Computed values

According to DFT-r2SCAN, V2OF5 in C2, No. 5 (biaxial ε∥ = -2.4%, (001) plane) has a distance from F to its farthest first-shell neighbor of 1.964 Å and a perpendicular strain ε⊥ along the (001) normal of 1.197 %.